DFT results

According to DFT-PBEsol, CeCoSb$_{2}$ in P4/nmm, #129 has a magnetic moment of 0.80 μB per formula unit.
According to DFT-r2SCAN, RbPbF$_{3}$ in Pnma, #62 has a magnetic moment of 0.00 μB per formula unit.
According to DFT-PBEsol, TiMnPd$_{6}$Zn$_{8}$ in I4/mmm, #139 (remark: doubtful; another spin order may be lower) has a magnetic moment of 2.44 μB per formula unit.
According to DFT-r2SCAN, Nd$_{2}$Rh$_{3}$Al$_{9}$ in Cmcm, #63 (remark: 4f moments left out) has a magnetic moment of 0.00 μB per formula unit.
According to HSE12s, Co$_{5}$PtPdNi$_{3}$ in Amm2, #38 (remark: another spin order may be lower) has a magnetic moment of 14.06 μB per formula unit.
At the DFT-r2SCAN level, Ti4N3 in R-3m shows a magnetic moment of 0.00 μB per formula unit.
At the DFT-HSE06 level, Li2CoO3 in Fddd shows a magnetic moment of 0.50 μB per formula unit.
According to DFT-r2SCAN, Ag2ZnSiS4 in Pc has a magnetic moment of 0.00 μB per formula unit.